[r2SCAN+rVV10] IrAt3 [C2/m]: formation energy from the elements = 0.0 eV per atom
[r2SCAN+U] YCrMoO6 [P-31c]: formation energy from the elements = -2.6 eV per atom
[DFT-r2SCAN] Ca3CeNp2P6 [C2/m]: formation energy from the elements = -1.4 eV per atom
[DFT-r2SCAN] Ca3Pd4Si4 [Immm]: formation energy from the elements = -0.8 eV per atom